Q: What does r²SCAN give for MoPd₁₂ in No. 204?
A: The VRH Poisson's ratio is 0.365, the isotropic aggregate VP is 4.625 km s⁻¹, the shear sound speed (polycrystalline) is 2.135 km s⁻¹ and the Debye temperature from elastic constants is 287.4 K.

Task: estimate the r²SCAN result for pyrite-type SiN₂.
Answer: VRH Poisson's ratio 0.111, isotropic aggregate VP 14.08 km s⁻¹, shear sound speed (polycrystalline) 9.317 km s⁻¹ and Debye temperature from elastic constants 1565 K